Calculations on C₂₀H₁₆ (#2) with r²SCAN+rVV10 yield an E_f of 0.13 eV atom⁻¹. With r2SCAN, we obtain for AsTeY₂ (#166) an E_f of -1.78 eV atom⁻¹. With r2SCAN, we obtain for CHfNb (#31) an E_f of -0.63 eV atom⁻¹. Calculations on ordered Ba₀.₇₅Ca₀.₂₅RuO₃ (#38) with r2SCAN (remark: doubtful: it includes the strain energy of another functional's geometry) yield an E_f of -2.03 eV atom⁻¹. Calculations on 14H-CSi (#156) with HSE06 yield an E_f of -0.31 eV atom⁻¹. Measurements on CSi (cubic, beta, F-43m) find a formation enthalpy of -65.3 kJ/mol (298.15 K). With HSE06, we obtain for GeLa₂MgO₆ (#148) an E_f of -2.95 eV atom⁻¹. Calculations on Al₅Ni₃Pt₂ (#123) with r2SCAN yield an E_f of -0.81 eV atom⁻¹. With rVV10, we obtain for InSbS2 (R3m) an E_f of -0.40 eV atom⁻¹. Calculations on Na15W4O20 (P-1) with r²SCANh yield an E_f of -2.12 eV atom⁻¹. Calculations on Co₂In₇La₃ (#65) with r2SCAN yield an E_f of -0.41 eV atom⁻¹. Calculations on CuNi₃Si₄U₂ (#115) with r2SCAN yield an E_f of -0.63 eV atom⁻¹. With r2SCAN, we obtain for CuN₄ReSr₂ (#11) an E_f of -0.78 eV atom⁻¹. With r2SCAN, we obtain for Ge₄Rh (#152) an E_f of -0.13 eV atom⁻¹. Calculations on CrHfN2 (I41/amd) with SevenNet-l3i5 (machine-learned potential) yield an E_f of -1.07 eV atom⁻¹. Calculations on cubic perovskite BaO₃Ti with PBE0 yield an E_f of -3.24 eV atom⁻¹. Experiment gives BaO3Ti (P4mm) a formation enthalpy of -1659.8 kJ/mol, or -3.4405 eV/atom (298 K). With AM05, we obtain for BCo₂ (#12) (remark: doubtful: it includes the strain energy of another functional's geometry) an E_f of -0.26 eV atom⁻¹.